DFT (LDA) gives YMnFeGe$_{2}$ (I$\bar{4}$m2, #119) (biaxial ε$_{∥}$ = +1.5%, (001) plane) a computed band gap E$_{g}$ of 0.00 eV. B3LYP gives SnPbCd$_{2}$Br$_{4}$I$_{4}$ (P$\bar{1}$, #2) (biaxial ε$_{∥}$ = +2.25%, (100) plane) a computed band gap E$_{g}$ of 3.22 eV. hybrid DFT (HSE06) gives Na$_{5}$TlF$_{8}$ (Immm, #71) a computed lowest direct bandgap of 5.53 eV. PET-OMAD-S (machine-learned potential) predicts that ordered Cd$_{2}$Sn$_{0.5}$Si$_{0.5}$O$_{4}$ (F$\bar{4}$3m, #216) has an arithmetic mean of the Voigt and Reuss shear moduli of 37.60 GPa, an E$_{Hill}$ of 103.9 GPa, a second-order elastic constant C$_{11}$ of 202.6 GPa, a second-order elastic constant C$_{12}$ of 119.0 GPa, a second-order elastic constant C$_{44}$ of 35.04 GPa and a ν (Hill average) of 0.382.